Simulation summary

crystal; symmetry; theory; result
ZrSe2/HfS2 bilayer; -; HSE06 with r2SCAN's spin-orbit shift; "calculated lower sheet's gap 2.01 eV; calculated upper sheet's gap 1.08 eV"
CuZnF6; R-3; r2SCAN; density 4.34 g/cm³